Calculated properties

According to DFT-r2SCAN, CaSb₃O₇ (P2₁/c, #14) (non-spin-polarized) has a volumetric mass density of 5.29 g cm⁻³, a cohesive energy of the solid of 4.38 eV per atom and a total density of states (TDOS) at E_F of 0.095 per eV per atom.
At the DFT-r2SCAN level, Ti5CuBi3 (P63/mcm) shows a reflectance dip wavelength of 420 nm and a reflectance at the local minimum of the reflection spectrum of 40 %.
At the r²SCAN+rVV10 level, Cu₄Ge₃SiO₁₂ (Pmm2, #25) shows a bulk modulus K of 62 GPa.
According to DFT-r2SCAN, Ga11O15N (P1) has a phononic thermal conductivity κ_ph parallel to the crystallographic a axis at room temperature from the BTE at the r2SCAN level of 13.88 W m⁻¹ K⁻¹, a b-axis κ_l at room temperature obtained by solving the BTE with the r²SCAN functional of 12.77 W m⁻¹ K⁻¹, a κ_L,c(300 K) from DFT (r2SCAN) + phonon BTE of 12.26 W m⁻¹ K⁻¹, a phonon MFP at 50% of cumulative κ_L at room temperature from the Boltzmann transport equation with r2SCAN of 170.4 nm, an isotropic average of the lattice thermal conductivity tensor at room temperature without isotopic disorder (phonon Boltzmann equation, r2SCAN meta-GGA) of 13.02 W m⁻¹ K⁻¹ and a four-phonon (4ph) share of scattering among the phonons responsible for heat transport at room temperature from the Peierls–Boltzmann equation in r2SCAN of 4.0 %.
At the DFT-r2SCAN level, LaAg₄Al (Cmmm, #65) shows a shear modulus μ of 35.1 GPa, a Young's modulus of elasticity of 92.9 GPa, a Poisson's ratio σ of 0.32, a volumetric mass density of 8.01 g cm⁻³, a hydrostatic bulk modulus of 87.1 GPa and a universal elastic anisotropy index of 0.05.
At the DFT-r2SCAN level, YZrP₂ (R3̄m, #166) shows a reflectance dip wavelength of 730 nm and a reflectance at the local minimum of the reflection spectrum of 29 %.
According to DFT-HSE06, CrWMoO6 (P-31c) has a highest Cr on-site moment magnitude within atom-centered spheres of 2.48 μ_B and a highest Mo on-site moment magnitude within atom-centered spheres of 1.76 μ_B.
According to PBEsol+D3, 3C-SiC (F-43m) (+1.5% biaxial strain in the (110) plane) has a strain-induced change in total energy of 8.125 meV atom⁻¹ and a mean in-plane stress (negative in compression) of 8.098 GPa.